r2SCAN+rVV10 shifted to the HSE06 gap predicts that Sn2ZnSe4 (space group C2) has a theoretical absorption threshold measured from the band-gap energy of 0.73 eV, a threshold energy for direct absorption of 10 per micrometer of 1.41 eV and a theoretical maximum power conversion efficiency of a 0.5 μm thick solar cell from direct absorption of 8.6 %.
r2SCAN+rVV10 shifted to the HSE06 gap gives Ac2NdCs3Te6 (space group C2/m) (remark: 4f levels left out) a theoretical absorption threshold measured from the band-gap energy of 0.44 eV, a threshold energy for direct absorption of 10 per micrometer of 2.88 eV, a direct absorption coefficient at 589 nm of 0.00 per μm and a theoretical maximum power conversion efficiency of a 0.5 μm thick solar cell from direct absorption of 6.6 %.